## WMo2S6 (P3m1)
r2SCAN+SOC results
remark: The undoped crystal's own electrons and holes change the coefficient by 10 μV/K or more up to 10¹⁸ per cm³ at 900 K, and the second set's often at heavier doping and lower temperature too. Those values hang on the gap, and on giving electrons and holes the same relaxation time. r2SCAN usually makes a gap too narrow. HSE06 gives these bands a gap of 1.45 eV
S (undoped, τ ∝ 1/DOS, 600 K): 659 μV/K
S (undoped, τ ∝ 1/DOS, 900 K): 478 μV/K

## orthorhombic LaAuGe₂ (lanthanum gold germanide) (Cmcm, #63)
r²SCAN results
⟨V_Bader⟩(La): 23.2 Å3
⟨V_Bader⟩(Au): 24.0 Å3
⟨V_Bader⟩(Ge): 21.0 Å3

## P4/nmm BaHI(001) on F-43m AlAs(110)
r2SCAN+rVV10 results
work of separation: 0.166 J m-2
minimum distance across the interface d_min: 3.62 angstrom
interface dipole Δ: -0.110 eV

## monoclinic V₂O₁₁Se₃ (P2₁/c, #14), neutral vacant selenium site, 4e (0.3, 0.14, 0.46), Se-rich environment
r²SCAN results
defect formation energy: 4.86 eV

## tetragonal Y₂Pd₁₄B₅ (yttrium palladium boride) (I4₁/amd, #141)
r²SCAN results
EFG V_zz (Y): -3.68 ×10²¹ V/m²
(V_xx − V_yy)/V_zz at the Y site: 0.31

## monoclinic Ti-Nb compound TiNb₅(11-2) slab (C2/m, #12)
r²SCAN results
specific surface energy: 2.16 J m-2

## triclinic C₁₆H₄Br₄N₄ (P-1, #2)
r2SCAN+D3(BJ)-ATM results
ΔE_f: 0.12 eV atom⁻¹

## rhombohedral NaCd₆F₁₂ (sodium cadmium fluoride) (R-3, #148)
r²SCAN results
Im ε_inter at ħω = 0.5 eV: 6.3
Im ε_inter at ħω = 0.75 eV: 1.9
Im ε_inter at ħω = 1 eV: 0.81
Im ε_inter at ħω = 1.25 eV: 0.39
Im ε_inter at ħω = 1.5 eV: 0.20
Im ε_inter at ħω = 2 eV: 0.10

## monoclinic PbSi₃ (lead silicide) (C2/m, #12)
r²SCAN results
remark: without LO-TO splitting
ω_max(Γ): 504 cm-1

## Au3Ge2 (P-1), (010) surface, 21.0 Å film
vdW-DF3-opt2 results
work function φ: 4.69 eV

## cubic Ti-Mn-Fe-Pt compound TiMnFePt (F-43m, #216)
r²SCAN results
remark: doubtful
DOS near E_F (about ±0.4 eV): 0.449 states/eV per atom
spin polarization P close to the Fermi level: 25.65 %
largest atomic spin magnetic moment: 3.623 μB

## monoclinic K₂SrCu₂Cl₆ (potassium strontium copper chloride) (C2/m, #12)
r2SCAN+rVV10 results
⟨V_Bader⟩(K): 22.9 Å3
⟨V_Bader⟩(Sr): 18.6 Å3
⟨V_Bader⟩(Cu): 15.9 Å3
⟨V_Bader⟩(Cl): 34.2 Å3